C₆HfTa₁₁ (P3̄m1)
functional: DFT (r2SCAN)
cell volume (18 atoms): 250.9 Å³
volume per atom: 13.94 Å³

BiAsO4 (I41/amd)
functional: r²SCAN+rVV10
cell volume (Z = 4): 338.2 Å³

W5Mo (P4/mmm)
functional: DFT (LDA)
cell volume (Z = 1): 92.28 Å³

ZrPt6Si6 (P6/mmm)
functional: BLYP
cell volume (Z = 1): 221.5 Å³

CdHgTe₂ (Cm)
functional: DFT (r2SCAN)
cell volume: 565.9 Å³
number of formula units Z: 4

CaSe₄Sn₃ (Pm3̄m)
functional: vdW-DF3-opt2
cell volume: 214.7 Å³
number of atoms in the cell: 8
volume per atom: 26.84 Å³

Hf₂PdW (Cmmm)
functional: r²SCAN+D3(BJ)
cell volume (8 atoms): 143.2 Å³
volume per atom: 17.90 Å³

hexagonal Ni2In (P63/mmc)
functional: hybrid DFT (HSE06)
cell volume: 81.85 Å³
number of atoms in the cell: 6

rubidium aluminum molybdate (P3̄m1)
functional: DFT (r2SCAN)
cell volume: 200.4 Å³
number of formula units Z: 1

BeCd₂SeTe₂ (Cm)
functional: PET-MAD-S 1.6 (machine-learned potential)
cell volume: 691.0 Å³
number of formula units Z: 4

Sc3Tc (Fm-3m)
functional: DFT (r2SCAN)
cell volume (16 atoms): 313.6 Å³
volume per atom: 19.60 Å³

PdPt₃S₈ (C2/m)
functional: DFT (PBEsol)
cell volume (Z = 2): 419.5 Å³
volume per atom: 17.48 Å³

ordered AlSe₀.₇₅S₀.₂₅ (P3m1)
functional: r²SCAN+D3(BJ)
cell volume (8 atoms): 192.9 Å³
volume per atom: 24.11 Å³

demicheleite-(I) (bismuth sulfoiodide)
functional: r²SCAN+D4
cell volume: 377.4 Å³
number of formula units Z: 4

ordered ZrNbAl₀.₇₅Ga₀.₂₅ (Amm2)
functional: PET-OMAD-S (machine-learned potential)
cell volume (24 atoms): 454.8 Å³

V6In2N (Fm-3m)
functional: r²SCAN-L
cell volume (36 atoms): 500.0 Å³